DFT results

compound & space group & functional & unit cell volume (13 atoms) [Å³] \\
\hline
NiPt4Te8 & P3m1 & r²SCAN+rVV10 & 306.2 \\